Computed values

Task: estimate the r2SCAN with HSE06 band edges result for the rhenium/Cd2SeTe(001) metal-semiconductor junction (remark: this method failed a lab check: a barrier's change between two contacts on one III–V crystal; this method failed a lab check: a barrier's change between two nitrides or other such compounds on Si or Ge).
Answer: n-type barrier height 0.296 eV and p-type barrier height 0.801 eV